compound; space group; theory; result
Mg2ZnBN3; No. 139; PET-OMAD-S (machine-learned potential); "volume of the conventional unit cell 293.2 Å³; number of formula units Z 4"
MgCdZn4O6; No. 12; r2SCAN; "unit cell volume 247.1 Å³; number of atoms in the cell 24"
HfW2N2; No. 71; r2SCAN+rVV10; unit cell volume (10 atoms) 119.2 Å³
PtCu5; No. 65; r2SCAN; "cell volume 146.4 Å³; number of formula units Z 2"
GaCl3; P21/c; optB86b-vdW; volume of the conventional unit cell (Z = 4) 436.5 Å³
Ba2AuCuAs2; Amm2; PET-MAD-S 1.6 (machine-learned potential); conventional cell volume (12 atoms) 316.9 Å³
TiTaInC; No. 187; r2SCAN; unit cell volume (Z = 2) 121.2 Å³
YScAgHg3; No. 1; PBEsol; "unit cell volume 130.7 Å³; number of formula units Z 1; volume per atom 21.78 Å³"
Ta2Ru5Co; No. 123; r2SCAN; "cell volume V 113.1 Å³; number of formula units Z 1; volume per atom 14.13 Å³"
Ca3Au; No. 62; r2SCAN; unit-cell volume (Z = 4) 529.4 Å³
Fe4Co3Ni; No. 65; MACE-MPA-0 (machine-learned potential); cell volume V (Z = 2) 186.9 Å³
KNaNpO3; C2/m; r2SCAN; "cell volume V 1134 Å³; number of atoms in the cell 72"
SrMg2Al2; No. 139; r2SCAN; "unit-cell volume (Z = 2) 257.7 Å³; volume per atom 25.77 Å³"
Sb2Te2S; No. 166; r2SCAN+rVV10; "cell volume V (hexagonal axes, Z = 3) 449.5 Å³; volume per atom 29.97 Å³"
HP2O2F3; No. 2; r2SCAN+D4; "cell volume 234.1 Å³; number of formula units Z 2"
Ta2MoN3; No. 189; r2SCAN; cell volume (6 atoms) 63.36 Å³